Q: What does r²SCAN+rVV10 give for manganese thiophosphate (MnPS3) (No. 162) (temp. 300 K)?
A: The median free path (heat carriers) is 49 nm, the median speed (heat carriers) is 3.3 km/s and the median lifetime (heat carriers) is 14 ps.

Q: What does r²SCAN+U give for monoclinic FeNbO4 (P2/c) (at 600 K)?
A: The median free path (heat carriers) is 9.8 nm, the median speed (heat carriers) is 3.4 km/s and the median lifetime (heat carriers) is 2.6 ps.

Task: estimate the r²SCAN+rVV10 result for the strontium calcium selenide SrCa2Se3 (No. 164) (temp. 600 K).
Answer: median free path (heat carriers) 13 nm, median speed (heat carriers) 2.3 km/s and median lifetime (heat carriers) 5.9 ps

Q: What does r²SCAN give for the rubidium sodium aluminum fluoride Rb2NaAl3F12 (No. 11) (temp. 300 K)?
A: The median free path (heat carriers) is 1.9 nm, the median speed (heat carriers) is 2.3 km/s and the median lifetime (heat carriers) is 0.80 ps.